DFT results

[r2SCAN+rVV10] cubic GaN(111)A/hexagonal YCuO₂(112̄0): work of separation per unit area = 2.52 J/m^2, shortest nearest-neighbor distance across the interface = 1.88 Å, interfacial dipole energy = -0.139 eV
[r2SCAN+rVV10] orthorhombic FeP₂(010)/rhombohedral GeSb₂Te₄(0001): work of separation per unit area = 0.32 J/m^2, shortest nearest-neighbor distance across the interface = 2.69 Å, interfacial dipole energy = 0.84 eV
[r2SCAN+rVV10] Fm-3m Co2MnSi(111) on P63/mmc Er(0001): work of separation per unit area = 4.25 J/m^2, shortest nearest-neighbor distance across the interface = 2.39 Å, ΔΦ (Co₂MnSi relative to Er) = 0.83 eV
[r2SCAN+rVV10] Fm-3m Ar(110) on F-43m BeS(110): work of separation per unit area = 0.0852 J/m^2, shortest nearest-neighbor distance across the interface = 3.47 Å, interfacial dipole energy = -0.146 eV